1. Ta2NbAlB8 (space group P6/mmm): DFT (r2SCAN) electronic density of states N(E_F) with SO coupling 0.24 per eV per atom, cohesive energy per atom with spin-orbit coupling (SOC) 6.75 eV per atom
2. GaAl2B2N5 (space group Imm2): DFT (r2SCAN) lowest optical phonon frequency at Γ (imaginary shown as negative) 183.3 cm⁻¹, directionally averaged lattice thermal conductivity κ_L at 300 K 45.33 W/mK, directionally averaged lattice thermal conductivity at 300 K without isotope scattering 47.05 W/mK
3. La2SiON2Cl2 (space group I-4), (101) surface: DFT (r2SCAN) surface formation energy 0.7 J/m2
4. Ba6Mg7F26 (space group Immm), T/K = 300: DFT (r2SCAN) intragrain lattice thermal conductivity along a for a grain size of 100 nm 1.4 W/mK, lattice thermal conductivity κ_L of an individual 100 nm crystallite along the b axis 1.0 W/mK, intragrain lattice thermal conductivity along c for a grain size of 100 nm 0.92 W/mK
5. Li15(NH)7(NH2) (space group Pc): hybrid DFT (HSE06) theoretical band gap 3.9 eV
6. Ba4CaNb3O12 (space group Im-3m): DFT (r2SCAN) magnetization 0.037 T, P(E_F) 67 %
7. BiGaZrO5 (space group C2/c): DFT (r2SCAN) volume 14 Å3/atom
8. Al2Am6SiS14 (space group P3): DFT (r2SCAN) magnitude of m_s(Am) with SOC 5.66 μ_B, total spin magnetic moment with spin-orbit coupling 35.04 μB per formula unit
9. ordered ScGa0.2Al0.8 (space group P4/mmm): DFT (r2SCAN) electronic density of states at the Fermi level N(E_F) 0.40 per eV per atom
10. melt-quenched amorphous 46Nb2O5–54TiO2 (mol%): r2SCAN with HSE06's shift (remark: a learned potential made the glass) theoretical Tauc optical gap 4.109 eV, refractive index (633 nm) 2.257
11. Ta2Ni9Cu (space group P4/mmm): DFT (r2SCAN) d ln μ/d ln V of the magnetic moment μ 1.91, hydrostatic bulk modulus 228 GPa
12. Ag3TaBr2Cl6 (space group C2/m): r2SCAN+rVV10 energy separation between the two highest valence bands 0.03 eV
13. Ba2MgZn3Ge4 (space group P-4m2): DFT (r2SCAN) ħω_p 4.56 eV, root-mean-square Fermi velocity 9.07 ×10⁵ m/s, ρ_0λ product 23.7 ×10⁻¹⁶ Ω m², ω_p,min 1.40 eV, Drude plasma energy (maximum over directions) 5.49 eV, ρλ product along the best axis 16.7 ×10⁻¹⁶ Ω m²
14. L12 VPd3, Be replacing Pd (Be_Pd), sublattice concentration 1/24: DFT (PBEsol) substitutional energy 0.2 eV
15. BiMoO3 (space group R3c): r2SCAN+U shear elastic modulus 41 GPa, Young's modulus 110 GPa
16. Y2P4O13 (space group C222_1), (100) facet, outermost layer half a plane of O, subsurface 2 O: DFT (r2SCAN) perpendicular relaxation of the outermost oxygen atoms away from the slab's central plane 0.35 angstrom
17. MgAu4Al (space group C2/m), (11-2) surface, ending in MgAu4Al over MgAu4Al: DFT (r2SCAN) electron work function 4.6 eV
18. K2SnF6 (space group P-3m1): DFT (r2SCAN) closest Sn–F contact distance 1.97 angstrom, closest K–F contact distance 2.76 angstrom
19. Ba24FeZr5O36 (space group P1): DFT (r2SCAN) (remark: the magnetic order is undecided) maximum on-site magnetic moment 3.04 μ_B, magnetization 0.04 T, magnetic energy difference ΔE = E_other − E_FM (lowest-energy other order) 0.0 meV per magnetic atom
20. Mg2PdSi2 (space group C2/m): DFT (r2SCAN) B_0 94 GPa
21. Mg6TiO8 (space group Fm-3m), +1% uniaxial strain along [001]: hybrid DFT (HSE06) (remark: without LO-TO splitting) highest phonon wavenumber at q = 0 (without LO–TO splitting) 684 cm⁻¹
22. ScZr2NiCu2Ga3 (space group Amm2): DFT (r2SCAN) elastic constant C44 69.4 GPa, elastic constant C55 92.9 GPa, elastic constant C66 95.6 GPa
23. HgSnN2 (space group I-42d): MACE-MPA-0 (machine-learned potential) B_0 111 GPa
24. Ag2MgGeSe2Te2 (space group C2): evGW0@r2SCAN theoretical band gap 1.0 eV
25. rhombohedral RbLaS2(10-14)/tetragonal PbTiO3(210): r2SCAN+rVV10 with HSE06 band edges valence band offset ΔE_v (positive if lower in PbTiO3) 0.65 eV, conduction band offset ΔE_c (positive if lower in PbTiO3) 1.22 eV
26. Ca7Ag2Au2 (space group Imm2): DFT (r2SCAN) ⟨V_Bader⟩(Ca) 17.4 Å³, ⟨V_Bader⟩(Ag) 51.8 Å³, ⟨V_Bader⟩(Au) 50.0 Å³
27. Np3CmO8 (space group P-1): r2SCAN+U ⟨V_Bader⟩(Np) 15.3 Å³, ⟨V_Bader⟩(Cm) 16.4 Å³, ⟨V_Bader⟩(O) 12.3 Å³
28. BaAgAu2Si (space group P4/mmm): DFT (r2SCAN) closest Ag–Si contact distance 2.45 angstrom, closest Au–Si contact distance 2.50 angstrom, closest Ba–Au contact distance 3.50 angstrom
29. FeNi6Pt2 (space group C2/m): DFT (r2SCAN) magnitude of m_s(Fe) with SOC 3.17 μ_B, magnitude of m_s(Ni) with SOC 0.81 μ_B, magnitude of m_s(Pt) with SOC 0.27 μ_B, total spin magnetic moment with spin-orbit coupling 8.04 μB per formula unit
30. La2MgGaN (space group P4/mmm): DFT (r2SCAN) formation energy -0.8 eV per atom
31. hydrogen (H) (space group I4/mmm): r2SCAN+D3(BJ) lowest optical phonon frequency at Γ (imaginary shown as negative) 189.7 cm⁻¹
32. K2HfH6 (space group P-62m), Al on Hf's site, in equilibrium with the phases into which the crystal would decompose: r2SCAN with HSE06 band edges formation energy ΔE_f with the Fermi level at the center of the bandgap 3.14 eV